Calculated properties

## Ca3Al3N5 (calcium aluminum nitride) in P-1, 300 K
DFT (r2SCAN) results
median mean free path of heat carriers: 52 nm
median phonon group velocity (heat-carrying modes): 4.5 km s⁻¹
median phonon scattering time for heat-carrying modes: 9.7 ps

## V2CoRh9 intermetallic in P4/mmm
DFT (r2SCAN) results
ρ × λ (worst axis): 15.6 ×10⁻¹⁶ Ω m²

## barium iridium trioxide in Cmcm
hybrid DFT (HSE06) results
magnitude of the largest Ir magnetic moment within atomic spheres: 0.47 μ_B
magnitude of the largest O magnetic moment within atomic spheres: 0.19 μ_B

## CrV2Te6 (chromium vanadium telluride) in C2/m
r2SCAN+rVV10 results
average atomic basin volume of vanadium from Bader analysis: 11.4 Å^3
average atomic basin volume of chromium from Bader analysis: 11.8 Å^3
average atomic basin volume of tellurium from Bader analysis: 33.9 Å^3